crystal & symmetry & case & method & remark & result \\
\hline
Pt$_4$NiCuGa$_2$ & P4/mmm & - & DFT (r2SCAN) & - & V/N 13.8 Å3/atom \\
amorphous lanthanum-oxygen (40 at.% La and 60 at.% O) & - & Lu incorporated on the La site, average over sites & hybrid DFT (HSE06) & this method missed its lab check; a learned potential made the glass & vertical trap level above the valence band edge for q = +1 → 0 1.99 eV; vertical CTL (+1 → 0) depth from the CBM 2.82 eV \\
ScWN3 & P21/m & holes & r2SCAN + SOC & - & Seebeck coefficient S at T = 900 K and doping concentration 1e+18 cm⁻³ 808 uV/K; Seebeck coefficient S at T = 900 K and doping concentration 1e+19 cm⁻³ 610 uV/K; Seebeck coefficient S at T = 900 K and doping concentration 1e+20 cm⁻³ 412 uV/K; Seebeck coefficient S at T = 900 K and doping concentration 1e+21 cm⁻³ 220 uV/K \\
K$_2$Tl$_2$IrO$_6$ & C2/m & - & DFT (r2SCAN) & - & Tl 6s PDOS at E$_F$ (states/eV/Tl atom) 0.017; Tl 6p PDOS at E$_F$ (states/eV/Tl atom) 0.063; Ir 5d PDOS at E$_F$ (states/eV/Ir atom) 1.56; O 2p PDOS at E$_F$ (states/eV/O atom) 0.16 \\
CrWO4 & Cmmm & - & r2SCAN+U & - & VBM offset between the two spin channels 1.53 eV; spin splitting between the conduction band edges 1.07 eV \\
FeCo$_4$ & I4/m & - & DFT (r2SCAN) & - & ΔH$_f$ -0.08 eV atom⁻¹ \\
Hf$_2$FeIr & P4/mmm & - & r2SCAN + SOC & - & magnetic polarization J (spin only) 0.16 T \\
P6/mmm HfB2(10-11) on Pnma Pd3B(001) & - & - & r2SCAN+rVV10 & - & work of separation 3.54 J/m²; closest atomic contact across the interface 1.67 Å; junction contact potential -0.612 eV \\
NbAs & Pnma & - & PBEsol+DMFT & - & largest persistent d-electron local moment in the paramagnet 0.048 μ_B; maximum instantaneous local moment of a d shell 1.728 μ_B; quasiparticle mass enhancement factor m*/m$_b$ 1.109 \\
TiOs/4H-SiC(0001) interface & - & - & r2SCAN with HSE06 band edges & this method failed its lab check & barrier height Φ$_{Bn}$ 1.07 eV; barrier height Φ$_{Bp}$ 2.07 eV \\
CsScSn$_2$Cl$_8$ & P$\bar{3}$ & - & r2SCAN+rVV10 & - & Sc quadrupolar coupling magnitude 1.37 MHz; Sc NQR frequency ν$_{NQR}$ (highest line) 0.295 MHz; main component V$_{zz}$ of the EFG tensor at Sn -24.2 ×10²¹ V/m²; tin electric field gradient (EFG) asymmetry parameter 0.00 \\
Cd$_4$OF$_6$ & P4$_2$/nmc & - & DFT (r2SCAN) & - & aa component of the lattice thermal conductivity tensor at room temperature (BTE with r2SCAN force constants) 3.23 W/mK; component of the lattice thermal conductivity tensor along b at room temperature (DFT-r2SCAN, BTE) 3.23 W/mK; c-axis κ$_{lat}$ at room temperature from first-principles Boltzmann transport (r²SCAN) 3.13 W/mK; phonon MFP at 50% of cumulative κ$_L$ at room temperature from the Boltzmann transport equation with r2SCAN 30.6 nm; isotope-pure κ$_{ph}$ at room temperature, averaged over directions (BTE, r2SCAN) 3.22 W/mK; 4-phonon to total scattering rate ratio for heat-carrying modes (phonon BTE, r2SCAN, 300 K) 10.1 % \\
K$_2$EuBe$_2$F$_8$ & R$\bar{3}$m & - & DFT (r2SCAN) & - & magnetisation μ$_{0M}$ 0.48 T \\
Y$_2$Pt$_5$Cu$_2$Ga & P4/mbm & - & DFT (r2SCAN) & - & main component V$_{zz}$ of the EFG tensor at Y -4.28 ×10²¹ V/m²; yttrium electric field gradient (EFG) asymmetry parameter 0.26; main component V$_{zz}$ of the EFG tensor at Cu -4.34 ×10²¹ V/m²; copper electric field gradient (EFG) asymmetry parameter 0.40; Cu quadrupolar coupling magnitude 23.1 MHz; Cu NQR frequency ν$_{NQR}$ (highest line) 11.8 MHz \\
cubic Y2O3 & Ia-3 & Na on Y's site, site 8a at 0 0 0 & DD-RSH-CAM & - & (1-/2-) level relative to the valence band maximum 2.49 eV; (1-/2-) level's depth below the conduction band minimum 4.57 eV \\
LiCl·H2O & Cmcm & interstitial Cl, in the growth that favours it most & r2SCAN with HSE06 band edges & - & defect formation energy of the +1 charge state for E$_F$ at the valence band edge 0.77 eV; defect formation energy of the 0 charge state for E$_F$ at the valence band edge 2.92 eV; defect formation energy of the -1 charge state for E$_F$ at the valence band edge 5.94 eV \\